Calculated properties

formula	symmetry	functional	result
Y2In2BN5	R-3m, No. 166	r2SCAN+rVV10	volume of the conventional unit cell (hexagonal axes, Z = 3) 356.8 Å³
strontium carbide-I	-	DFT (PBE)	volume of the conventional unit cell (6 atoms) 115.8 Å³; volume per atom 19.30 Å³